First-principles data

compound & symmetry & method & result \\
\hline
SnIrS & P21/c & DFT-r2SCAN & mean Sn Bader volume 18.3 Å³; mean Ir Bader volume 19.7 Å³; mean S Bader volume 19.1 Å³ \\
VWPt4 & P4/mmm & DFT-r2SCAN & mean V Bader volume 9.4 Å³; mean W Bader volume 12.8 Å³; mean Pt Bader volume 16.9 Å³ \\
o-FeLuO$_3$ & - & r2SCAN+U & mean Lu Bader volume 11.5 Å³; mean Fe Bader volume 7.3 Å³; mean O Bader volume 12.0 Å³ \\
tetragonal IrTa$_2$Ti & No. 131 & DFT-r2SCAN & mean Ti Bader volume 10.8 Å³; mean Ta Bader volume 15.4 Å³; mean Ir Bader volume 24.6 Å³ \\
monoclinic ordered ScRhGa$_{1.5}$Al$_{0.5}$ & No. 8 & DFT-r2SCAN & mean Sc Bader volume 11.4 Å³; mean Rh Bader volume 23.9 Å³; mean Ga Bader volume 17.4 Å³; mean Al Bader volume 10.0 Å³ \\
Ni5(Se2O5)2(HSeO3)2Cl4 & C2/c & r2SCAN+U & mean Ni Bader volume 9.2 Å³; mean H Bader volume 1.8 Å³; mean Se Bader volume 16.5 Å³; mean Cl Bader volume 29.0 Å³; mean O Bader volume 14.2 Å³ \\
tetragonal Zn$_7$NiY$_2$ & No. 115 & DFT-r2SCAN & mean Y Bader volume 16.4 Å³; mean Ni Bader volume 16.9 Å³; mean Zn Bader volume 17.5 Å³ \\
CoFeN2 & R3m & DFT-r2SCAN & mean Co Bader volume 9.3 Å³; mean Fe Bader volume 9.1 Å³; mean N Bader volume 11.2 Å³ \\
monoclinic VKP$_4$O$_{12}$ & No. 12 & r2SCAN+U & mean K Bader volume 20.6 Å³; mean V Bader volume 7.9 Å³; mean P Bader volume 2.9 Å³; mean O Bader volume 16.6 Å³ \\
orthorhombic Ir$_2$NiLa$_2$ & No. 71 & DFT-r2SCAN & mean La Bader volume 20.9 Å³; mean Ni Bader volume 16.1 Å³; mean Ir Bader volume 23.6 Å³ \\
K2MgHf2Se6 & C2/m & r2SCAN+rVV10 & mean K Bader volume 21.7 Å³; mean Mg Bader volume 6.1 Å³; mean Hf Bader volume 13.2 Å³; mean Se Bader volume 36.4 Å³ \\
La5AsS5 & C2/m & r2SCAN+rVV10 & mean La Bader volume 22.3 Å³; mean As Bader volume 33.2 Å³; mean S Bader volume 33.1 Å³ \\
rhombohedral K$_2$HfI$_6$O$_{18}$ & No. 148 & DFT-r2SCAN & mean K Bader volume 20.0 Å³; mean Hf Bader volume 9.9 Å³; mean I Bader volume 16.7 Å³; mean O Bader volume 15.7 Å³ \\
cubic GaIrCoZr & No. 216 & DFT-r2SCAN & mean Zr Bader volume 12.1 Å³; mean Co Bader volume 13.3 Å³; mean Ir Bader volume 21.9 Å³; mean Ga Bader volume 13.0 Å³ \\
SrLa2MgIr & P4/mmm & DFT-r2SCAN & mean Sr Bader volume 30.1 Å³; mean La Bader volume 35.5 Å³; mean Mg Bader volume 17.0 Å³; mean Ir Bader volume 51.6 Å³ \\
cinnabar-type HgTe & - & r2SCAN+rVV10 & mean Hg Bader volume 27.1 Å³; mean Te Bader volume 34.6 Å³ \\
rhombohedral InZn$_2$Mg$_4$ & No. 166 & DFT-r2SCAN & mean Mg Bader volume 8.4 Å³; mean Zn Bader volume 38.4 Å³; mean In Bader volume 34.5 Å³ \\
Sr(NH3)2I2 & C2/m & r2SCAN+rVV10 & mean Sr Bader volume 19.9 Å³; mean N Bader volume 20.4 Å³; mean H Bader volume 4.5 Å³; mean I Bader volume 59.0 Å³ \\
1T-CrTe$_2$ & No. 164 & r2SCAN+rVV10 & mean Cr Bader volume 11.9 Å³; mean Te Bader volume 33.0 Å³ \\
Cd3In2S6 & R3 & r2SCAN+rVV10 & mean Cd Bader volume 20.2 Å³; mean In Bader volume 19.1 Å³; mean S Bader volume 30.6 Å³ \\
cubic MnCo$_5$Se$_8$ & No. 216 & DFT-r2SCAN & mean Co Bader volume 11.2 Å³; mean Mn Bader volume 14.5 Å³; mean Se Bader volume 23.2 Å³ \\
Ca4GaP & P4/mmm & DFT-r2SCAN & mean Ca Bader volume 17.3 Å³; mean Ga Bader volume 60.6 Å³; mean P Bader volume 48.9 Å³ \\
orthorhombic Ti$_4$SrN$_6$ & No. 63 & DFT-r2SCAN & mean Sr Bader volume 14.3 Å³; mean Ti Bader volume 7.6 Å³; mean N Bader volume 12.7 Å³ \\
cubic UPbF$_6$ & No. 225 & r2SCAN+U & mean Pb Bader volume 22.9 Å³; mean U Bader volume 17.8 Å³; mean F Bader volume 18.3 Å³ \\
orthorhombic IrNiY$_6$ & No. 26 & DFT-r2SCAN & mean Y Bader volume 23.6 Å³; mean Ni Bader volume 34.3 Å³; mean Ir Bader volume 40.2 Å³ \\
triclinic C$_{30}$H$_{24}$F$_6$N$_8$O$_8$S$_2$Zn & No. 2 & r2SCAN+rVV10 & mean F Bader volume 15.2 Å³ \\
orthorhombic Sn$_3$PdBa$_2$ & No. 69 & DFT-r2SCAN & mean Ba Bader volume 29.9 Å³; mean Pd Bader volume 30.5 Å³; mean Sn Bader volume 36.3 Å³ \\
CaPt2Zn3 & Cmcm & DFT-r2SCAN & mean Ca Bader volume 14.5 Å³; mean Pt Bader volume 23.9 Å³; mean Zn Bader volume 15.3 Å³ \\
tetragonal InMn$_4$Ti$_5$ & No. 123 & DFT-r2SCAN & mean Ti Bader volume 10.9 Å³; mean Mn Bader volume 17.4 Å³; mean In Bader volume 23.2 Å³ \\
orthorhombic Sc$_3$CSb & No. 65 & DFT-r2SCAN & mean Sc Bader volume 12.5 Å³; mean C Bader volume 17.7 Å³; mean Sb Bader volume 39.1 Å³ \\
hexagonal Cd$_2$Tm & No. 191 & DFT-r2SCAN & mean Tm Bader volume 18.4 Å³; mean Cd Bader volume 25.9 Å³ \\
SrCu2GeS4 & P3221 & DFT-r2SCAN & mean Sr Bader volume 19.1 Å³; mean Cu Bader volume 14.6 Å³; mean Ge Bader volume 13.1 Å³; mean S Bader volume 26.0 Å³ \\